Calculated properties

magnesium beryllium selenide (MgBeSe2) (#8), negative charge carriers (e⁻) | HSE06 with spin–orbit coupling | Seebeck coefficient at 300 K (doping 1e+18 per cm³): -491 μV/K | Seebeck coefficient at 300 K (doping 1e+19 per cm³): -296 μV/K | Seebeck coefficient at 300 K (doping 1e+20 per cm³): -122 μV/K | Seebeck coefficient at 300 K (doping 1e+21 per cm³): -31 μV/K
aluminum orthophosphate (#4), negative charge carriers (e⁻) | r2SCAN with spin–orbit coupling | Seebeck coefficient at 300 K (doping 1e+18 per cm³): -420 μV/K | Seebeck coefficient at 300 K (doping 1e+19 per cm³): -228 μV/K | Seebeck coefficient at 300 K (doping 1e+20 per cm³): -76 μV/K
α-bismuth orthotantalate, negative charge carriers (e⁻) | r2SCAN with spin–orbit coupling | Seebeck coefficient at 300 K (doping 1e+18 per cm³): -582 μV/K | Seebeck coefficient at 300 K (doping 1e+19 per cm³): -384 μV/K | Seebeck coefficient at 300 K (doping 1e+20 per cm³): -196 μV/K | Seebeck coefficient at 300 K (doping 1e+21 per cm³): -71 μV/K
strontium calcium chromium oxide (SrCaCr2O8) (#119), holes in the valence band | HSE06 with spin–orbit coupling (remark: The holes are so heavy that they may hop rather than move in bands, which the calculation assumes) | Seebeck coefficient at 300 K (doping 1e+18 per cm³): 740 μV/K | Seebeck coefficient at 300 K (doping 1e+19 per cm³): 542 μV/K | Seebeck coefficient at 300 K (doping 1e+20 per cm³): 347 μV/K | Seebeck coefficient at 300 K (doping 1e+21 per cm³): 176 μV/K
hafnium silicon telluride (#129), holes in the valence band | HSE06 with spin–orbit coupling | Seebeck coefficient at 300 K (doping 1e+20 per cm³): -2 μV/K | Seebeck coefficient at 300 K (doping 1e+21 per cm³): -7 μV/K
Y2ScN3 (P-3m1), electrons | r2SCAN with spin–orbit coupling (remark: The undoped crystal's own electrons and holes change the coefficient by 10 μV/K or more up to 10¹⁸ per cm³ at 600 K and up to 10¹⁹ at 900 K, and the second set's often at heavier doping and lower temperature too. Those values hang on the gap, and on giving electrons and holes the same relaxation time. r2SCAN usually makes a gap too narrow. HSE06 gives these bands a gap of 0.98 eV) | Seebeck coefficient at 300 K (doping 1e+18 per cm³): -441 μV/K | Seebeck coefficient at 300 K (doping 1e+19 per cm³): -248 μV/K | Seebeck coefficient at 300 K (doping 1e+20 per cm³): -90 μV/K | Seebeck coefficient at 300 K (doping 1e+21 per cm³): -23 μV/K
monoclinic calcium dicarbide-III, negative charge carriers (e⁻) | HSE06 with spin–orbit coupling | Seebeck coefficient at 300 K (doping 1e+18 per cm³): -485 μV/K | Seebeck coefficient at 300 K (doping 1e+19 per cm³): -289 μV/K | Seebeck coefficient at 300 K (doping 1e+20 per cm³): -117 μV/K | Seebeck coefficient at 300 K (doping 1e+21 per cm³): -29 μV/K
RbCaH3 (Pm-3m), electrons | r2SCAN with spin–orbit coupling | Seebeck coefficient at 300 K (doping 1e+18 per cm³): -505 μV/K | Seebeck coefficient at 300 K (doping 1e+19 per cm³): -309 μV/K | Seebeck coefficient at 300 K (doping 1e+20 per cm³): -132 μV/K | Seebeck coefficient at 300 K (doping 1e+21 per cm³): -34 μV/K
AgSSb (#62), negative charge carriers (e⁻) | HSE06 with spin–orbit coupling | Seebeck coefficient at 300 K (doping 1e+18 per cm³): -520 μV/K | Seebeck coefficient at 300 K (doping 1e+19 per cm³): -323 μV/K | Seebeck coefficient at 300 K (doping 1e+20 per cm³): -132 μV/K | Seebeck coefficient at 300 K (doping 1e+21 per cm³): -22 μV/K
intermetallic Sr3In5 (#63), negative charge carriers (e⁻) | HSE06 with spin–orbit coupling | Seebeck coefficient at 300 K (doping 1e+18 per cm³): 5 μV/K | Seebeck coefficient at 300 K (doping 1e+19 per cm³): 5 μV/K | Seebeck coefficient at 300 K (doping 1e+20 per cm³): 6 μV/K | Seebeck coefficient at 300 K (doping 1e+21 per cm³): 13 μV/K
Al2CNOSc (#166), holes in the valence band | r2SCAN with spin–orbit coupling (remark: The undoped crystal's own electrons and holes change the coefficient by 10 μV/K or more up to 10¹⁹ per cm³ at 600 K and up to 10²⁰ at 900 K, and the second set's often at heavier doping and lower temperature too. Those values hang on the gap, and on giving electrons and holes the same relaxation time. r2SCAN usually makes a gap too narrow. HSE06 gives these bands a gap of 1.08 eV) | Seebeck coefficient at 300 K (doping 1e+18 per cm³): 519 μV/K | Seebeck coefficient at 300 K (doping 1e+19 per cm³): 321 μV/K | Seebeck coefficient at 300 K (doping 1e+20 per cm³): 127 μV/K | Seebeck coefficient at 300 K (doping 1e+21 per cm³): 15 μV/K
calcium cadmium germanide (CaCdGe) (#189), negative charge carriers (e⁻) | r2SCAN with spin–orbit coupling (remark: The undoped crystal's own electrons and holes change the coefficient by 10 μV/K or more up to 10²⁰ per cm³ at 300 K, up to 10²⁰ at 600 K and up to 10²⁰ at 900 K, and the second set's often at heavier doping and lower temperature too. Those values hang on the overlap, and on giving electrons and holes the same relaxation time. r2SCAN can close a real gap. HSE06 gives these bands no gap) | Seebeck coefficient at 300 K (doping 1e+18 per cm³): -22 μV/K | Seebeck coefficient at 300 K (doping 1e+19 per cm³): -25 μV/K | Seebeck coefficient at 300 K (doping 1e+20 per cm³): -64 μV/K | Seebeck coefficient at 300 K (doping 1e+21 per cm³): -50 μV/K